DFT results

Formula; Space group; Theory; Remark; Result
film of face-centered cubic platinum(111) on tetragonal TiGa₃(101); -; r²SCAN+rVV10; -; "work of separation 4.45 J/m²; shortest distance across 2.35 Å; contact potential 1.39 eV"
hexagonal ScFe₃Si₂; #191; r2SCAN; metallic, and in good metals electrons carry most of the heat; "bulk over shear modulus 1.44; longitudinal sound speed 7.25 km/s; transverse sound speed 4.36 km/s; mean sound speed 4.82 km/s; Debye temperature 604 K; minimum lattice thermal conductivity 1.6 W/(m K)"